compound	space group	method	unit cell volume (10 atoms) [Å³]	volume per atom [Å³]
PtCu5Al4	P3m1, trigonal	r2SCAN	135.2	13.52